r²SCAN+rVV10 gives non-crystalline Sb0.23P0.05S0.72 (remark: a learned potential made the glass) a density of 3.235 g/cm³, a Young's modulus of 16.278 GPa, a mean bond length of 2.359 Å and a formation energy of -0.125 eV/atom.